Calculated properties

W-Al compound WAl (#221)
functional: optB88-vdW
remark: doubtful: it includes the strain energy of another functional's geometry
relative energy E_rel (reference: P4/nmm structure): 447.0 meV per atom